PRbSn (P3m1); LAK; unit cell volume (3 atoms) 98.50 Å³
As$_2$InPd$_7$Sb$_2$ (C2/m); GGA-PBEsol (remark: doubtful: it relaxed to a cell whose proportions differ from the given one's by over 8%); unit cell volume (Z = 2) 454.6 Å³
Al$_2$Ca$_2$CdGa$_2$Zn$_3$ (C2); PET-OMat-S (machine-learned potential); unit cell volume 408.8 Å³; number of atoms in the cell 20
Al$_2$NiPtSi$_2$ (P-4m2); r²SCAN; unit cell volume (6 atoms) 89.76 Å³; volume per atom 14.96 Å³
BaGa2H2 (P-3m1); r²SCAN; unit cell volume (5 atoms) 87.60 Å³
Ti2InC (P63/mmc); PET-MAD-S 1.6 (machine-learned potential); unit cell volume 120.1 Å³; number of formula units Z 2
Ga7AlSb8 (Pmm2); PET-MAD-S 1.6 (machine-learned potential); unit cell volume (16 atoms) 463.8 Å³; volume per atom 28.99 Å³
Nb$_3$W (Pm-3n); PET-OMat-S (machine-learned potential); unit cell volume (8 atoms) 144.5 Å³; volume per atom 18.07 Å³
ScIn3N4 (P-43m); HISS; unit cell volume 119.3 Å³; number of atoms in the cell 8
Au$_2$Sc (I4/mmm); r²SCAN; unit cell volume 109.8 Å³; number of atoms in the cell 6
KPSSe (Cc); GGA-PBEsol; unit cell volume (Z = 4) 450.0 Å³
BaP$_2$Pd$_2$ (I4/mmm); optB88-vdW; unit cell volume 210.5 Å³; number of atoms in the cell 10; volume per atom 21.05 Å³
BaCdFP (P4/nmm); GGA-PBE; unit cell volume (8 atoms) 184.1 Å³
CdHg$_2$Mg$_3$S$_6$ (C2/m); GGA-PBEsol; unit cell volume (24 atoms) 572.6 Å³; volume per atom 23.86 Å³
AuLi$_3$ (Fm-3m); MACE-MPA-0 (machine-learned potential); unit cell volume (16 atoms) 250.2 Å³
Tl2Hg3S4 (C2/c); r2SCAN+rVV10; unit cell volume 916.2 Å³; number of formula units Z 4; volume per atom 25.45 Å³